Calculated properties

Within rev-vdW-DF2, TiReSe₄ in #187 is found to have a total magnetic moment per formula unit of 0.13 μB.

Mn₂SnPb₃ in #42 was studied in r2SCAN meta-GGA (remark: another spin order may be lower), where its total magnetic moment per formula unit equals 7.03 μB.

Ag2Hg4Ni3F30 in R-3 was studied in r2SCAN+rVV10, where its total magnetic moment per formula unit equals 0.00 μB.

Y2NiMnO6 in P21/c was studied in r2SCAN+U, where its total magnetic moment per formula unit equals 5.0 μB.